crystal  space group  case  method  remark  result
Ti33.33O66.67 glass  -  interstitial Fe (Fe_{i}), site-averaged  hybrid DFT (HSE06)  this method failed its lab check; a learned potential made the glass  effective correlation energy U (charge +3) 1.47 eV
Mg4MnSe5  Cm  -  r2SCAN+rVV10  -  hole mass (along a) 1.7 m_e; hole mass (normal to the ab plane) 5.9 m_e; hole mass (along b) 7.2 m_e
Ta2Hf3C5  Immm  -  DFT (r2SCAN)  -  net magnetic moment 0.00 μB per atom
Gd4B4O11F2  C2/c  -  DFT (r2SCAN)  -  volume 10.3 Å³ per atom
MoWTeSeS2  P3m1  -  r2SCAN+rVV10  -  volume 20.4 Å³ per atom
Nb3V2B6  Cmmm  -  DFT (r2SCAN)  -  formation energy -0.82 eV per atom
Hf2Pd9Zn  P4/mmm  -  DFT (r2SCAN)  -  calculated band gap 0.00 eV
C14H18N2S6  P-1  -  r2SCAN+rVV10 shifted to the HSE06 gap  -  calculated onset above band gap 0.12 eV; onset of direct absorption at 10 per μm 1.92 eV; efficiency of an ideal solar cell 0.5 μm thick by direct absorption 24.5 %
cubic barium zirconate (100) with a tetragonal tin(IV) fluoride (001) overlayer  -  -  r2SCAN+rVV10  -  work of separation 0.640 J/m²; shortest distance across 2.31 Å; interface dipole 1.71 eV
Ti3Co2Cu2Al  Pmm2  -  BLYP  -  net magnetic moment 0.06 μB per atom
VInF4  C2/c  -  r2SCAN+U  -  distance to the next valence band of its spin 0.82 eV
ZnMgSe2  Pmn2_1  Se vacancy defect (v_{Se}), Wyckoff 2a (0, 0.43, 0.13), at the chemical potential limit that most favors the defect  r2SCAN+rVV10 with HSE06 band edges  further charges may be stable  formation energy with Fermi level in mid gap 2.29 eV
Tl2PbSnF6  P1  -  DFT (r2SCAN)  -  field gradient Vzz (Pb) -31.4 ×10²¹ V/m²; field gradient's asymmetry (Pb) 0.02; field gradient Vzz (Sn) -22.4 ×10²¹ V/m²; field gradient's asymmetry (Sn) 0.03
Pt3IrHf4  Pmm2  -  DFT (r2SCAN)  -  elastic constant (C11) 218 GPa; elastic constant (C12) 175 GPa; elastic constant (C13) 129 GPa; elastic constant (C22) 295 GPa; elastic constant (C23) 169 GPa; elastic constant (C33) 313 GPa
Ag2In2TeS3  C2  Te 3d5/2 core level  hybrid DFT (HSE06)  -  binding energy from the valence band top 568.92 eV
MoHf3As6  P4/nmm  -  r2SCAN+rVV10  -  formation energy -0.70 eV per atom
Mo6SbS8  R-3  -  DFT (r2SCAN)  -  shear modulus 32.4 GPa; Young's modulus 86.2 GPa; Poisson ratio 0.33; density 5.72 g/cm³; hydrostatic bulk modulus 79.8 GPa; universal anisotropy index 3.2
PaKOS2  P4/mmm  -  DFT (r2SCAN)  -  field gradient Vzz (O) 0.66 ×10²¹ V/m²; field gradient's asymmetry (O) 0.00; quadrupole coupling size (O) 0.408 MHz; highest NQR line (O) 0.122 MHz; field gradient Vzz (S) -2.51 ×10²¹ V/m²; field gradient's asymmetry (S) 0.31
AcSBr  P2_1/c  -  r2SCAN+rVV10  -  distance to the next valence band 0.00 eV
Ti2Si3  Fmmm  Sc substituting for Ti (11-fold site), 1 in 12  DFT (r2SCAN)  -  substitution energy -0.25 eV
Ti3B4  Immm  neutral Ti vacancy, site 4j at 0.5 0 0.19, Ti-rich  DFT (r2SCAN)  -  unrelaxed formation energy 5.30 eV; change of net moment 0.0 μB
β-niobium hemicarbide(10-10) slab  -  Nb2C-terminated, with Nb2C beneath  DFT (r2SCAN)  -  mean surface energy 3.10 J/m²; mean tensile surface stress averaged over directions 0.5 N/m
VIr2O7  Immm  -  r2SCAN+rVV10  the magnetic order is undecided  largest atomic moment 0.17 μB; magnetisation 0.04 T; size of the spin polarisation at Fermi level 36 %; lead of parallel spins over the best other order 4 meV per magnetic atom
Ru4Nb3Ta  P4/mmm  -  DFT (r2SCAN)  -  wavelength (dip in reflectance) 570 nm; reflectance (dip in reflectance) 53 %